Calculated properties

We ran r2SCAN with HSE06 band edges on S substituting for O in carlfriesite (CaTe$_{3}$O$_{8}$) (site 8f at 0.1 0.24 0.12, in the growth that favours it most) (remark: further charges may be stable) and found that its formation energy with Fermi level at valence band top (charge +2) is 2.91 eV and its formation energy with Fermi level at valence band top (charge 0) is 4.93 eV.
When a missing Hf atom in CuInHfS$_{4}$ (space group Imma) (in the growth that favours it most) is calculated with r2SCAN with HSE06 band edges (remark: further charges may be stable), the formation energy with Fermi level at valence band top (charge -4) is 5.90 eV.
We ran r2SCAN with HSE06 band edges on a missing O atom in CaBi$_{2}$O$_{4}$ (space group C2/m) (site 4i at 0.37 0 0.04, in the growth that favours it most) and found that its formation energy with Fermi level at valence band top (charge +2) is -2.86 eV and its formation energy with Fermi level at valence band top (charge 0) is 1.93 eV.
When Li substituting for Sr in cubic strontium titanate (in the growth that favours it most) is calculated with r2SCAN with HSE06 band edges (remark: The perfect crystal gains by a distortion that a defect or a carrier set off in another calculation, so it is probably unstable at 0 K, and these numbers are for the undistorted form), the formation energy with Fermi level at valence band top (charge +1) is 1.66 eV and the formation energy with Fermi level at valence band top (charge -1) is 2.70 eV.
We ran r2SCAN+rVV10 with HSE06 band edges on a Se-on-Sn antisite defect in Al$_{4}$SnSe$_{7}$ (space group Pc) (in the growth that favours it most) and found that its formation energy with Fermi level at valence band top (charge +2) is 0.96 eV, its formation energy with Fermi level at valence band top (charge +1) is 1.28 eV, its formation energy with Fermi level at valence band top (charge 0) is 1.90 eV, its formation energy with Fermi level at valence band top (charge -1) is 3.33 eV, its formation energy with Fermi level at valence band top (charge -2) is 4.78 eV and its formation energy with Fermi level at valence band top (charge -3) is 7.52 eV.
When interstitial Li in Si$_{5}$O(PO$_{4}$)$_{6}$ (silicon oxide phosphate) (space group R-3) (in the growth that favours it most) is calculated with r2SCAN with HSE06 band edges (remark: further charges may be stable), the formation energy with Fermi level at valence band top (charge +1) is -2.75 eV.
We ran r2SCAN with HSE06 band edges on an O-on-F antisite defect in SbO$_{2}$F (space group Cc) (in equilibrium with the phases into which the crystal would decompose) (remark: further charges may be stable) and found that its formation energy with Fermi level at valence band top (charge 0) is 1.52 eV and its formation energy with Fermi level at valence band top (charge -1) is 3.05 eV.
When N on Se's site in PtTeSe4 (space group C2/m) (site 4i at 0.13 0 0.35, in the growth that favours it most) is calculated with r2SCAN+rVV10 with HSE06 band edges, the formation energy with Fermi level at valence band top (charge 0) is 3.38 eV and the formation energy with Fermi level at valence band top (charge -1) is 3.38 eV.
We ran r2SCAN with HSE06 band edges on Co on Cd's site in CdCN2 (space group R-3m) (in equilibrium with the phases into which the crystal would decompose) and found that its formation energy with Fermi level at valence band top (charge -1) is 3.57 eV.
We ran r2SCAN with HSE06 band edges on C on Sb's site in MgAgSb (space group I-4c2) (in the growth that favours it most) and found that its formation energy with Fermi level at valence band top (charge 0) is 4.08 eV and its formation energy with Fermi level at valence band top (charge -1) is 4.08 eV.
When Co substituting for Y in Y$_{2}$(CO$_{3}$)$_{3}$ (yttrium carbonate) (space group I2$_{1}$3) (in the growth that favours it most) is calculated with r2SCAN with HSE06 band edges (remark: further charges may be stable), the formation energy with Fermi level at valence band top (charge 0) is 1.61 eV and the formation energy with Fermi level at valence band top (charge -1) is 4.33 eV.
We ran r2SCAN with HSE06 band edges on Sb-site Si (Si_Sb) in Bi₂CuSbO₆ (space group P2₁/c) (Δμ at the growth limit of lowest defect ΔHf) (remark: further charges may be stable) and found that its formation energy with Fermi level at valence band top (charge +1) is 2.77 eV and its formation energy with Fermi level at valence band top (charge -1) is 2.47 eV.
We ran r2SCAN with HSE06 band edges on a missing Ti atom in BaTi$_{2}$O$_{5}$ (barium dititanate) (space group Pnma) (site 4c at 0.15 0.25 0.59, in the growth that favours it most) and found that its formation energy with Fermi level at valence band top (charge +3) is 1.46 eV, its formation energy with Fermi level at valence band top (charge +2) is 2.30 eV, its formation energy with Fermi level at valence band top (charge +1) is 3.23 eV, its formation energy with Fermi level at valence band top (charge 0) is 4.46 eV and its formation energy with Fermi level at valence band top (charge -1) is 6.47 eV.
We ran r2SCAN with HSE06 band edges on Zn on Cu's site in Cu2MgSiSe3S (space group Cm) (in the growth that favours it most) (remark: further charges may be stable) and found that its formation energy with Fermi level at valence band top (charge +1) is -0.26 eV and its formation energy with Fermi level at valence band top (charge -1) is 4.27 eV.
We ran r2SCAN+rVV10 with HSE06 band edges on In substituting for Cd in Cd$_{3}$Te$_{2}$Se (space group Cc) (site 4a at 0.0 0.24 0.52, in the growth that favours it most) and found that its formation energy with Fermi level at valence band top (charge +1) is -0.89 eV, its formation energy with Fermi level at valence band top (charge 0) is 0.56 eV and its formation energy with Fermi level at valence band top (charge -1) is 2.81 eV.
When interstitial Cr in zinc-blende GaAs (space group F-43m) (in the growth that favours it most) is calculated with r2SCAN with HSE06 band edges (remark: further charges may be stable), the formation energy with Fermi level at valence band top (charge +3) is 1.82 eV, the formation energy with Fermi level at valence band top (charge +2) is 1.36 eV and the formation energy with Fermi level at valence band top (charge +1) is 1.47 eV.
When a missing Na atom in Na$_{5}$Hf$_{2}$F$_{13}$ (space group C2/m) (site 4i at 0.16 0 0.43, in the growth that favours it most) is calculated with r2SCAN with HSE06 band edges (remark: further charges may be stable), the formation energy with Fermi level at valence band top (charge 0) is 0.83 eV and the formation energy with Fermi level at valence band top (charge -1) is 3.60 eV.
When Al substituting for Ge in Cu$_{2}$HgGeSe$_{2}$S$_{2}$ (space group C2) (in the growth that favours it most) is calculated with r2SCAN with HSE06 band edges, the formation energy with Fermi level at valence band top (charge 0) is 1.03 eV and the formation energy with Fermi level at valence band top (charge -1) is 1.05 eV.
We ran r2SCAN with HSE06 band edges on Si substituting for Al in BaAl$_{4}$O$_{7}$ (space group Pnma) (site 8d at 0.09 0.63 0.29, in the growth that favours it most) (remark: further charges may be stable) and found that its formation energy with Fermi level at valence band top (charge +1) is -4.32 eV and its formation energy with Fermi level at valence band top (charge -1) is 7.56 eV.
We ran r2SCAN+rVV10 with HSE06 band edges on interstitial Li in rock salt barium sulfide (space group Fm-3m) (in the growth that favours it most) and found that its formation energy with Fermi level at valence band top (charge +1) is -2.24 eV and its formation energy with Fermi level at valence band top (charge 0) is 0.84 eV.
We ran r2SCAN with HSE06 band edges on S substituting for O in beta-lithium phosphate (site 4b at 0.21 0.69 0.4, in the growth that favours it most) and found that its formation energy with Fermi level at valence band top (charge +2) is -0.43 eV, its formation energy with Fermi level at valence band top (charge +1) is -0.40 eV, its formation energy with Fermi level at valence band top (charge 0) is 0.99 eV, its formation energy with Fermi level at valence band top (charge -1) is 9.03 eV and its formation energy with Fermi level at valence band top (charge -2) is 16.34 eV.
We ran r2SCAN+rVV10 with HSE06 band edges on an Y-on-Ca antisite defect in LiCaYBr$_{6}$ (space group P-31c) (in the growth that favours it most) (remark: further charges may be stable) and found that its formation energy with Fermi level at valence band top (charge +1) is -3.58 eV and its formation energy with Fermi level at valence band top (charge -1) is 5.87 eV.
When Sn-site Sb (Sb_Sn) in La₃CuSnSe₇ (space group P6₃) (Δμ at the growth limit of lowest defect ΔHf) is calculated with r2SCAN+rVV10 with HSE06 band edges, the formation energy with Fermi level at valence band top (charge +1) is -0.50 eV, the formation energy with Fermi level at valence band top (charge 0) is 0.56 eV and the formation energy with Fermi level at valence band top (charge -1) is 1.82 eV.
We ran r2SCAN with HSE06 band edges on a missing Ca atom in Ca$_{4}$MgSi$_{2}$N$_{6}$ (space group Fddd) (site 16g at 0.12 0.12 0.47, in the growth that favours it most) (remark: further charges may be stable) and found that its formation energy with Fermi level at valence band top (charge -1) is 4.89 eV and its formation energy with Fermi level at valence band top (charge -2) is 5.50 eV.
We ran r2SCAN+rVV10 with HSE06 band edges on Se substituting for I in TmOI (thulium oxyiodide) (space group P4/nmm) (in the growth that favours it most) and found that its formation energy with Fermi level at valence band top (charge +1) is 1.25 eV, its formation energy with Fermi level at valence band top (charge 0) is 1.95 eV and its formation energy with Fermi level at valence band top (charge -1) is 2.90 eV.
We ran r2SCAN+rVV10 with HSE06 band edges on a Cu-on-Tl antisite defect in TlCuThSe$_{3}$ (space group Cmcm) (in the growth that favours it most) and found that its formation energy with Fermi level at valence band top (charge 0) is 0.76 eV, its formation energy with Fermi level at valence band top (charge -1) is 3.00 eV and its formation energy with Fermi level at valence band top (charge -2) is 5.00 eV.
When Si substituting for N in pyrite-type GeN$_{2}$ (space group Pa-3) (in equilibrium with the phases into which the crystal would decompose) is calculated with r2SCAN with HSE06 band edges, the formation energy with Fermi level at valence band top (charge +3) is 6.87 eV, the formation energy with Fermi level at valence band top (charge +2) is 6.94 eV, the formation energy with Fermi level at valence band top (charge +1) is 7.26 eV, the formation energy with Fermi level at valence band top (charge 0) is 8.05 eV and the formation energy with Fermi level at valence band top (charge -1) is 9.14 eV.
We ran r2SCAN with HSE06 band edges on Ba substituting for K in KAg$_{5}$S$_{3}$ (space group P-62c) (site 2a at 0 0 0, in the growth that favours it most) and found that its formation energy with Fermi level at valence band top (charge +1) is -0.58 eV and its formation energy with Fermi level at valence band top (charge 0) is 0.59 eV.
When interstitial H in defect chalcopyrite zinc aluminum telluride (in the growth that favours it most) is calculated with r2SCAN+rVV10 with HSE06 band edges, the formation energy with Fermi level at valence band top (charge +1) is 0.77 eV and the formation energy with Fermi level at valence band top (charge -1) is 2.85 eV.
When interstitial Cu in rutile SnO2 (space group P42/mnm) (in the growth that favours it most) is calculated with r2SCAN with HSE06 band edges, the formation energy with Fermi level at valence band top (charge +3) is -2.53 eV, the formation energy with Fermi level at valence band top (charge +2) is -2.23 eV and the formation energy with Fermi level at valence band top (charge 0) is 2.77 eV.
When a missing Si atom in Ca$_{4}$SiN$_{4}$ (space group P2$_{1}$/c) (in the growth that favours it most) is calculated with r2SCAN with HSE06 band edges, the formation energy with Fermi level at valence band top (charge -3) is 11.02 eV and the formation energy with Fermi level at valence band top (charge -4) is 13.39 eV.
We ran r2SCAN with HSE06 band edges on As substituting for Sb in IrSb$_{2}$ (space group P2$_{1}$/c) (site 4e at 0.16 0.64 0.32, in the growth that favours it most) (remark: further charges may be stable) and found that its formation energy with Fermi level at valence band top (charge 0) is 0.25 eV.